Y6CoSn2 in Imm2 was studied in DFT-r2SCAN, where its field gradient Vzz (Sn) equals 5.25 ×10²¹ V/m² and its field gradient's asymmetry (Sn) equals 0.13.
ZnSn<sub>2</sub>Se<sub>3</sub> in I4/mmm was studied in DFT (LDA), where its density of states within about 0.2 eV of the Fermi level equals 0.159 states/eV per atom.
Within DFT-r2SCAN, Mg3Rh2PtIn3 in P-62m is found to have a bulk modulus of 105 GPa.
Within DD-RSH-CAM, the Li interstitial (Li<sub>i</sub>) in tungstenite (WS<sub>2</sub>) in P6<sub>3</sub>/mmc is found to have a transition level above valence band (+1/0) of 1.54 eV and a transition level below conduction band (+1/0) of 0.08 eV.
Within r2SCAN+U, CoPdPt<sub>2</sub>O<sub>6</sub> in Cmmm (at 300 K) is found to have a cubic forces at classical thermal displacements percent of harmonic of 12, a four phonon percent of heat carrying phonons scattering of 8 and a tunnelling percent of conductivity of 1.
Within DFT-r2SCAN, LaRh<sub>2</sub>SnSb in P4/nmm is found to have a density of 8.96 g/cm³.
K<sub>2</sub>Ga<sub>4</sub>O<sub>7</sub> in P-31m was studied in DFT-r2SCAN, where its electron density of states mass equals 0.32 m_e, its effective density of conduction states at 300 K equals 4.6e+18 per cm³, its distance to the next conduction band equals 3.17 eV, its hole mass equals 2.7 m_e, its hole density of states mass equals 12 m_e and its effective density of valence states at 300 K equals 1.1e+21 per cm³.
Holes in the valence band of CN in Pnnm was studied in HSE06 + spin-orbit coupling, where its highest power factor over relaxation time (300 K) equals 3.9 ×10¹⁰ W/(m K² s), its highest power factor over relaxation time (600 K) equals 10 ×10¹⁰ W/(m K² s) and its highest power factor over relaxation time (900 K) equals 18 ×10¹⁰ W/(m K² s).
The (102) face of BaCdSbF in P4/nmm (CdF-terminated, with Sb beneath, from the bulk band edges) was studied in r2SCAN+rVV10, where its surface electron affinity equals 3.1 eV.
Within DFT-HSE06, the (11-20) surface of Li4SrAs2 in R-3m (6.6 Å film) is found to have a surface electron affinity of 3.1 eV.
Within r2SCAN on a learned potential's paths, O vacancy (v<sub>O</sub>) diffusion in LaCO in C2/m (ion charge: -2, path: the easiest) is found to have a migration barrier of 0.54 eV.
Ge on V's site in beta-Zn2V2O7 in C2/m was studied in the study of a defect (r2SCAN, along one configuration coordinate), where its width of the defect's emission band at half its height, at 300 K equals 0.68 eV and its defect's Huang-Rhys factor equals 30.2.
a-Al<sub>2</sub>O<sub>3</sub>-La<sub>2</sub>O<sub>3</sub> (molar ratio 87:13) was studied in r2SCAN+rVV10 (remark: a learned potential made the glass; this method failed its lab check; its conductivities tend to be low), where its Allen-Feldman thermal conductivity (600 K) equals 1.47 W/(m K).
Within DFT-r2SCAN, eulytite (Bi<sub>4</sub>Si<sub>3</sub>O<sub>12</sub>) is found to have an electrons per atom (filled shells, O 2p) of 5.1 and a band centre from the valence band top (filled shells, O 2p) of -2.73 eV.
wurtz-stannite Cu<sub>2</sub>CdSnS<sub>4</sub> was studied in DFT-r2SCAN, where its mean Bader basin volume (Cu) equals 14.2 Å³, its mean Bader basin volume (Cd) equals 19.8 Å³, its mean Bader basin volume (Sn) equals 18.9 Å³ and its mean Bader basin volume (S) equals 25.6 Å³.
Within dielectric-dependent PBE0, the GaN–amorphous Ti<sub>0.7</sub>La<sub>0.3</sub>O<sub>1.85</sub> interface (remark: a learned potential made the glass) is found to have a computed insulator gap of 4.973 eV.
SrGe<sub>3</sub>S<sub>4</sub> in Pm was studied in DFT-r2SCAN (remark: signs depend on the cell's orientation), where its piezoelectric strain coefficient (d31) equals -20.2 pC/N, its piezoelectric strain coefficient (d32) equals 17.0 pC/N, its piezoelectric strain coefficient (d33) equals 5.6 pC/N and its piezoelectric strain coefficient (d35) equals 8.5 pC/N.
Within DFT-HSE06, Hf(CN<sub>2</sub>)<sub>2</sub> in Pbcn is found to have a computed band gap of 4.1 eV.
CrP<sub>3</sub>O<sub>9</sub> in P-6c2 was studied in r2SCAN+U, where its magnetic moment equals 0.0 μB per atom.
Within r2SCAN+rVV10, TcPoF<sub>6</sub> in C2/m is found to have a sizes of spin moments (with spin-orbit coupling, Tc) of 1.64 μB.
Within DFT-r2SCAN, Ba2SnOF6 in Cc (at 300 K) is found to have a median free path (heat carriers) of 12 nm, a median speed (heat carriers) of 2.2 km/s and a median lifetime (heat carriers) of 4.8 ps.
Within DFT-r2SCAN, RhIrPt<sub>2</sub> in Pmm2 is found to have a states at the Fermi level of 1.27 per eV per atom.
Within DFT-PBEsol, AlRhF<sub>6</sub> in R-3 is found to have an electron effective mass of 4.44 electron masses.
AgAuS in P2<sub>1</sub>/m was studied in MN15-L, where its electron effective mass equals 0.11 electron masses.